Calculated properties

With AM05, we obtain for VCuO₂ in P6₃/mmc a volume of the conventional unit cell (Z = 2) of 79.40 Å³ and a volume per atom of 9.925 Å³.
Calculations on Sc2RuAu in P4/mmm with r²SCAN yield a volume of the conventional unit cell (4 atoms) of 71.31 Å³.
With GGA-PBEsol, we obtain for silicon(IV) oxide in Fddd a volume of the conventional unit cell of 665.1 Å³ and a number of formula units Z of 16.
Calculations on potassium metaarsenite in Pbcm with r2SCAN+rVV10 yield a volume of the conventional unit cell (16 atoms) of 277.4 Å³.
Calculations on Ga₃AlN₃P in Cm with GGA-PBEsol yield a volume of the conventional unit cell of 209.4 Å³ and a number of formula units Z of 2.
Calculations on BaCa₅ in C2/m with SevenNet-l3i5 (machine-learned potential) yield a volume of the conventional unit cell (12 atoms) of 543.7 Å³.
Calculations on TaNb4MoAl2 in P-4m2 with r2SCAN+rVV10 yield a volume of the conventional unit cell (8 atoms) of 135.0 Å³.
Calculations on LiSmSe₂ in R3̄m with r2SCAN+rVV10 yield a volume of the conventional unit cell (hexagonal axes) of 286.4 Å³ and a number of atoms in the cell of 12.
With PET-OMat-S (machine-learned potential), we obtain for Fe₂NiB₂ in P2/m a volume of the conventional unit cell (5 atoms) of 43.45 Å³.
Calculations on LaInN2 in Pbca with HSE yield a volume of the conventional unit cell (Z = 16) of 1053 Å³.
With MACE-MPA-0+D3(BJ) (machine-learned potential), we obtain for In₂Se₅ in Cc a volume of the conventional unit cell (Z = 4) of 780.3 Å³.
Calculations on Th₃Co₃Sn₂Pb in Amm2 with PET-OMat-S (machine-learned potential) yield a volume of the conventional unit cell (18 atoms) of 389.2 Å³ and a volume per atom of 21.62 Å³.
With r²SCAN, we obtain for ScHf₂Sn in Cmcm a volume of the conventional unit cell (Z = 4) of 372.5 Å³.
Calculations on Ga₂Ru in P4/mmm with SevenNet-l3i5 (machine-learned potential) yield a volume of the conventional unit cell of 51.23 Å³ and a number of formula units Z of 1.
With PET-OMat-S (machine-learned potential), we obtain for anatase hafnium(IV) oxide a volume of the conventional unit cell of 169.7 Å³ and a number of atoms in the cell of 12.
Calculations on SnSi2CO8 in P-4m2 with PBE+U yield a volume of the conventional unit cell of 209.9 Å³ and a number of atoms in the cell of 12.